Computed values

| compound | symmetry | method | result |
|---|---|---|---|
| antifluorite Br6K2Os | - | DFT (PBEsol) | unit cell volume (Z = 4) 1059 Å³; volume per atom 29.41 Å³ |
| Cd6SSe7Zn2 | P3m1, No. 156 | Stillinger-Weber (force field) | conventional cell volume (16 atoms) 415.6 Å³ |
| sodium telluride (Na2Te) | Fm-3m, No. 225 | r2SCANh | conventional cell volume (12 atoms) 385.7 Å³ |
| GeLi2Te4Zn | I-42m, No. 121 | PBEsol+U | conventional cell volume (Z = 2) 459.4 Å³ |
| intermetallic TiRuRhIn | P4_2/mmc, No. 131 | DFT (r2SCAN) | unit cell volume (8 atoms) 123.0 Å³ |
| AsCs5I3K | P4/nmm, No. 129 | DFT (r2SCAN) | volume of the unit cell (80 atoms) 3635 Å³ |
| O7Rb4Si2Zn | P-1, No. 2 | DFT (r2SCAN) | volume of the unit cell 260.8 Å³; number of formula units Z 1 |
| lanthanum nickel nitride (La2NiN2) | Fmmm, No. 69 | PET-OMat-S (machine-learned potential) | cell volume (20 atoms) 341.9 Å³ |
| indium aluminum gallium oxide (In4AlGa3O12) | R3, No. 146 | MACE-MPA-0 (machine-learned potential) | volume of the conventional unit cell (hexagonal axes, 60 atoms) 682.2 Å³ |
| AsGaInS3Sc | Cm, No. 8 | DFT (r2SCAN) | volume of the conventional unit cell (Z = 2) 370.8 Å³ |
| Sr3NiO5 | I4/mcm | DFT (r2SCAN) | volume of the conventional unit cell 523.1 Å³; number of formula units Z 4 |
| intermetallic Ti5Mn4Ru | P4/mmm, No. 123 | PET-OMat-S (machine-learned potential) | unit cell volume 136.0 Å³; number of atoms in the cell 10 |